DFT results

crystal; symmetry; method; energy above hull [meV/atom]; cohesive energy [eV/atom]; states at Fermi level [per eV per atom]; unenhanced Sommerfeld coefficient [mJ/(mol K²)]; density [g/cm³]; formation energy with spin-orbit coupling [eV/atom]
orthorhombic Y₅SbSe₄; Immm; r2SCAN+rVV10; 11; 5.44; 0.47; 11.0; 5.90; -1.908